First-principles data

At the DFT (r2SCAN) level, the (010) surface plane of LaAgW2O8 in C2/m (top layer La, then 2 O and W) shows a Δz of surface La (positive away from the slab center) of -0.57 Å. According to DFT (r2SCAN), Cu11P3 in Amm2 has a N(EF) of 0.16 per eV per atom. At the r2SCAN+rVV10 level, KGd2CuSe4 in Cmcm shows an rms atomic displacement of potassium per Cartesian direction at 298 K of 0.137 Å, an rms atomic displacement of gadolinium per Cartesian direction at 298 K of 0.091 Å, an rms atomic displacement of copper per Cartesian direction at 298 K of 0.119 Å and an rms atomic displacement of selenium per Cartesian direction at 298 K of 0.099 Å. According to BEEF-vdW, WMo2STe4Se in Cm has a hole effective mass mh* harmonically averaged over directions of 1.701 m0 and a formation energy referenced to the Cm phases of WMo2SSe5 and WMo2STe5 of 5.085 meV per atom. According to MACE-MPA-0 (machine-learned potential), C15 ZrCr2 in Fd-3m has a bulk elastic modulus of 189 GPa. Experiment gives it a bulk modulus of 162 GPa (C15). At the DFT (r2SCAN) level, Co3GeSe5 in P2/m shows a Ge local moment of -0.03 Bohr magnetons. At the DFT-LDA level, Y3Sc2AlN6 in P4/mmm (remark: doubtful: it includes the strain energy of another functional's geometry) shows a heat of formation of -1.9 eV atom⁻¹. According to r2SCAN+D3(BJ)-ATM, BeCd2S3 in P-3m1 (remark: without LO-TO splitting) has a highest-frequency Γ mode without LO–TO splitting of 398 cm^-1. According to DFT (r2SCAN), proustite (Ag3AsS3) has a high-frequency dielectric constant of 7.50, a refractive index of 2.74, a birefringence Δn of 0.264, a reflectance R (hν < Eg) of 0.216, a high-frequency polarizability α∞ of 24.8 Å³ per formula unit and a maximum polar-mode LO frequency ωLO of 361 cm^-1. When it is measured, the electronic permittivity is 6.3 (proustite, along c, 295 K), the refractive index is 2.98 (single crystal, at 633 nm, light polarisation listed as parallel, [001] acoustic wave) and the size of the birefringence is 0.3 (proustite, at 589 nm). At the DFT (r2SCAN) level, Cr3Se5 in P2/m shows a ρ of 5.54 g cm⁻³, an energy relative to the most stable decomposition products of 108 meV per atom, a cohesive energy of 3.56 eV atom⁻¹ and a density of states at the Fermi level of 0.20 per eV per atom. According to DFT (r2SCAN), Cu9ZnGa2 in P4/mmm has a shear modulus μ of 46.6 GPa, a tensile modulus of 127 GPa, a negative ratio of transverse to axial strain of 0.36, a ρ of 8.91 g cm⁻³, an incompressibility K of 149 GPa and an A^U of 3.4. According to r2SCAN+rVV10 with HSE06 band edges, ScF3 (110) on top of ZnGa2O4 (110), fit 2 has a valence band offset ΔEv (positive if lower in the substrate) of -2.97 eV and a conduction band offset ΔEc (positive if lower in the substrate) of 1.40 eV. At the r2SCAN+rVV10 level, Cs3MnZr7Cl20 in R-3c shows a distance to the convex hull of 3 meV per atom, a cohesive energy of 4.52 eV atom⁻¹ and a ρ of 3.61 g cm⁻³. At the DFT (r2SCAN) level, Y3Rh2AuZn3 in P-62m shows an absolute value of eQV_zz/h at the zinc nucleus of 2.84 MHz and a highest zero-field quadrupole resonance frequency of the Zn nuclei of 0.815 MHz. According to DFT (r2SCAN), Cs2MgGeS4 in I-42m has a bulk elastic modulus of 26 GPa. According to DFT (r2SCAN), La8RuAl2 in C2/m has a N(EF) of 0.80 per eV per atom.